compound  space group  system  functional  remark  result
CrPd2Cu2  C2/m, monoclinic  -  r2SCAN  -  ΔHf -0.09 eV per atom
Ga4BP5  I-4, tetragonal  -  r2SCAN  -  effective mass of electrons 0.32 m_0
Sr2Ir2Al3  C2/m, monoclinic  -  r2SCAN  -  G-modulus 40.2 GPa; Young's modulus of elasticity 103 GPa; Poisson's ratio (μ) 0.28; density 6.97 g/cm^3; bulk modulus (K) 74.5 GPa; universal anisotropy factor AU 1.3
chalcopyrite ZnGeP2  I-42d  electrons  HSE06 with spin–orbit coupling  -  maximum PF/τ at 300 K with a Seebeck coefficient of at least 100 μV/K in magnitude 10 ×10¹⁰ W/(m K² s)
K3InV2Cl9  P-3m1  -  r²SCAN+U+rVV10  -  formation energy relative to the convex hull 131 meV/atom; density 2.58 g/cm^3
YPtSn2  Cmcm, orthorhombic  -  r2SCAN  -  atomic volume 23.7 Å³ per atom
Mg2CdZnS4  I-42m  holes  r²SCAN with spin–orbit coupling  -  Seebeck coefficient α for a doping density of 1e+18/cm³ at 600 K 739 uV/K; Seebeck coefficient α for a doping density of 1e+19/cm³ at 600 K 541 uV/K; Seebeck coefficient α for a doping density of 1e+20/cm³ at 600 K 345 uV/K; Seebeck coefficient α for a doping density of 1e+21/cm³ at 600 K 163 uV/K
SrCoIrO6  P312, trigonal  -  r²SCAN+U  -  magnitude of the Ir spin magnetic moment with spin-orbit coupling 0.60 Bohr magnetons
YScAu6  Pmm2, orthorhombic  -  HSE06  -  theoretical bandgap energy 0.00 eV
Ti4V2Al3C3  C2/c, monoclinic  -  r2SCAN  -  colour parameter L* 74; colour parameter a* 0.00; b* 0.00; chroma (C*ab) 0.00
AgAuS3  P21/c, monoclinic  -  r2SCAN  -  ΔHf 0.00 eV per atom
LaSc2Cu  P4/mmm, tetragonal  -  r2SCAN  -  average Bader volume per La atom 35.2 Å³; average Bader volume per Sc atom 16.2 Å³; average Bader volume per Cu atom 27.3 Å³
Ti2CuAl2  I4mm  -  TPSS  -  theoretical bandgap energy 0.00 eV
ZnAs  Pbca, orthorhombic  -  r²SCAN with spin–orbit coupling  The undoped crystal's own electrons and holes change the coefficient by 10 μV/K or more up to 10¹⁸ per cm³ at 600 K and up to 10¹⁹ at 900 K, and the second set's often at heavier doping and lower temperature too. Those values hang on the gap, and on giving electrons and holes the same relaxation time. r2SCAN usually makes a gap too narrow. HSE06 gives these bands a gap of 0.90 eV  intrinsic Seebeck coefficient along the a axis at 300 K -382 uV/K; intrinsic Seebeck coefficient along the a axis at 600 K -245 uV/K; intrinsic Seebeck coefficient along the a axis at 900 K -181 uV/K; Seebeck coefficient along b at zero doping and T = 300 K -637 uV/K; Seebeck coefficient along b at zero doping and T = 600 K -356 uV/K; Seebeck coefficient along b at zero doping and T = 900 K -256 uV/K
Rh4Pt5Cu  P4/mmm, tetragonal  -  r2SCAN  metallic, and in good metals electrons carry most of the heat  bulk modulus divided by modulus of rigidity 2.32; P-wave velocity VP 4.81 km/s; vt 2.52 km/s; mean sound speed 2.82 km/s; Debye temperature θD 345 K; minimum lattice thermal conductivity 0.93 W m⁻¹ K⁻¹
Y13In2  P-1, triclinic  -  r2SCAN  -  average Bader volume per Y atom 29.5 Å³; average Bader volume per In atom 45.1 Å³